DFT results

PBEsol predicts that ordered ScTe0.5S0.5 (space group R3m, #160) has a cell volume (hexagonal axes, 12 atoms) of 243.9 Å³.
HISS gives wurtz-stannite AgCd2GaS4 a cell volume of 372.8 Å³, a number of atoms in the cell of 16 and a volume per atom of 23.30 Å³.